Calculations on tetragonal RhK2CsO4 (I-42m, no. 121) with r2SCAN yield a ⟨V_Bader⟩(Cs) of 35.7 Å3, a ⟨V_Bader⟩(K) of 20.7 Å3, a ⟨V_Bader⟩(Rh) of 14.8 Å3 and a ⟨V_Bader⟩(O) of 18.7 Å3.

With PBEsol, we obtain for rhombohedral RhAgNa2Cl6 (R3, no. 146) a min. optical phonon freq. at Γ (imag. as negative) of 38.77 cm-1.

With r2SCAN+D4, we obtain for rhombohedral ordered In0.8Al0.2As0.8Sb0.2 (R3m, no. 160) a volume per atom of 28.4 Å³/atom.

Calculations on CrHfN2 (I41/amd) with r2SCAN yield a stiffness matrix element C11 of 460 GPa, a stiffness matrix element C12 of 131 GPa, a stiffness matrix element C13 of 102 GPa, a stiffness matrix element C33 of 548 GPa, a stiffness matrix element C44 of 149 GPa and a stiffness matrix element C66 of 129 GPa.